## FrNaPbF6 (P312)
r²SCAN results
minimum Pb–F interatomic distance: 2.08 angstrom
minimum Na–F interatomic distance: 2.31 angstrom
minimum Fr–F interatomic distance: 3.08 angstrom

## Sc3PtAl3Si2 (P-62m)
r²SCAN results
L*: 78
CIE a*: -4
CIELAB b*: 3
CIELAB chroma: 5

## Ba(BrO3)2 (C2/c), n-type carriers
HSE06+SOC results
thermopower at 900 K for a doping level of 1e+18 cm⁻³: -748 uV/K
thermopower at 900 K for a doping level of 1e+19 cm⁻³: -549 uV/K
thermopower at 900 K for a doping level of 1e+20 cm⁻³: -351 uV/K
thermopower at 900 K for a doping level of 1e+21 cm⁻³: -153 uV/K

## Li8SrCd4 (I4/mmm)
r²SCAN results
real part ε1 of the complex permittivity for 633 nm light: -14
imaginary relative permittivity (2nk) at 633 nm: 6.7